Simulation summary

Formula  Symmetry  Functional  Result
Sr2Ga5Sn  Cmcm  r2SCAN  distance between nearest gallium atoms 2.50 Å; shortest Ga–Sn bond length 2.70 Å; shortest Sr–Ga bond length 3.32 Å; shortest Sr–Sn bond length 3.44 Å
Ca2HfPt7As3  I-4m2  r2SCAN  shortest Pt–As bond length 2.39 Å; shortest Hf–Pt bond length 2.81 Å; distance between nearest platinum atoms 2.81 Å; shortest Ca–Pt bond length 3.10 Å
Mg2TeS4  Fdd2, #43  r2SCAN  shortest Te–S bond length 2.50 Å; shortest Mg–S bond length 2.55 Å
Ca4IrIn  P-1  r2SCAN  distance between nearest iridium atoms 2.62 Å; shortest Ca–Ir bond length 2.89 Å; shortest Ca–In bond length 3.29 Å
Ho3ScO6  R-3, #148  r2SCAN  shortest Sc–O bond length 2.10 Å; shortest Ho–O bond length 2.20 Å
Ba3LuIr2O9  P6_3/mmc, #194  r2SCAN  shortest Ir–O bond length 1.96 Å; shortest Lu–O bond length 2.16 Å; shortest Ba–O bond length 2.90 Å
ZrPd4Zn2In  P4/mmm, #123  r2SCAN  shortest Pd–In bond length 2.74 Å; shortest Pd–Zn bond length 2.74 Å; shortest Zr–Pd bond length 2.77 Å
Cu8ZnGe2  Immm, #71  r2SCAN  shortest Cu–Ge bond length 2.45 Å; shortest Cu–Zn bond length 2.49 Å; distance between nearest copper atoms 2.54 Å
Cu2CoTe3  C2/m  r2SCAN  distance between nearest copper atoms 2.45 Å; shortest Cu–Te bond length 2.52 Å; shortest Co–Te bond length 2.60 Å
CuGa2GeO6  P1, #1  r2SCAN  shortest Ge–O bond length 1.85 Å; shortest Ga–O bond length 1.89 Å; shortest Cu–O bond length 1.93 Å
NiRhPt2  P4/mmm, #123  r2SCAN  shortest Ni–Pt bond length 2.70 Å; shortest Rh–Pt bond length 2.70 Å
Mn3Cr3Sb2O16  Cm, #8  r²SCAN+U  shortest Cr–O bond length 1.87 Å; shortest Mn–O bond length 1.87 Å; shortest Sb–O bond length 1.93 Å
Sr6Sn2ON  Fm-3m  r²SCAN+rVV10  shortest Sr–N bond length 2.56 Å; shortest Sr–O bond length 2.60 Å; shortest Sr–Sn bond length 3.65 Å
B17H17S2  P-1, #2  r²SCAN+rVV10  shortest B–H bond length 1.18 Å; distance between nearest boron atoms 1.71 Å; shortest B–S bond length 1.86 Å
URhAl  P-62m, #189  r2SCAN  shortest Rh–Al bond length 2.61 Å; shortest U–Rh bond length 2.91 Å
Ca2NiIn3  Pmm2  r2SCAN  shortest Ni–In bond length 2.61 Å; distance between nearest indium atoms 2.86 Å; shortest Ca–Ni bond length 3.11 Å; shortest Ca–In bond length 3.12 Å